Calculated properties

r²SCAN+rVV10 run on P-43m Cu3NbSe4(100) on Fd-3m Si(100) finished: minimum distance across the interface d_min = 2.42 angstrom
r²SCAN+rVV10 run on Cmcm TiSi2(010) on R32 Ga7Te10(01-12) finished: minimum distance across the interface d_min = 2.43 angstrom, interfacial dipole = -1.27 eV